DFT results

Calculations on Sr$_2$Cu$_3$AuSn$_4$ [P$\bar{4}$m2, no. 115] with DFT (r2SCAN) yield an interband ε2 (3 eV) of 11 and an interband ε2 (5 eV) of 5.9.